When triclinic C18H15ClN4O2 (P-1) is calculated with r2SCAN+rVV10, the electrons per atom (filled shells, N 2p) is 3.3, the band centre from the valence band top (filled shells, N 2p) is -4.92 eV, the electrons per atom (filled shells, Cl 3p) is 5.7 and the band centre from the valence band top (filled shells, Cl 3p) is -1.38 eV.

We ran DFT-r2SCAN on trigonal Cu2PtSc3 (P-3m1) and found that its mean Bader charge (Sc) is 1.57 e, its mean Bader charge (Pt) is -2.29 e and its mean Bader charge (Cu) is -1.21 e.

When the orthorhombic BaSe4W (101) surface (Pnma) is calculated with r2SCAN+rVV10 (remark: perhaps lowered by a distortion), the surface energy is 0.28 J/m2.

We ran DFT-r2SCAN on rhombohedral Cr4Cu2MgS8 (R-3m) and found that its electrons per atom (filled shells, Cu 3d) is 9.7, its band centre from the valence band top (filled shells, Cu 3d) is -2.05 eV, its electrons per atom (filled shells, Cr 3d) is 4.7, its band centre from the valence band top (filled shells, Cr 3d) is -2.54 eV, its electrons per atom (filled shells, S 3p) is 4.8 and its band centre from the valence band top (filled shells, S 3p) is -3.65 eV.

We ran HSE06+BSE on C14H14N4O6 (P-1) (at 2 GPa) and found that its binding energy of the lowest direct exciton is 1.419 eV.

We ran WC on orthorhombic Cd5HgSTe5 (Pmm2) and found that its mean electron effective mass is 0.03 m_e.

We ran PET-MAD-S 1.6 (machine-learned potential) on cubic HgKPSr (F-43m) and found that its formation energy is -0.61 eV/atom.

When triclinic Cr2Ni5Rh2 (P-1) is calculated with DFT-r2SCAN, the states at the Fermi level is 1.22 per eV per atom.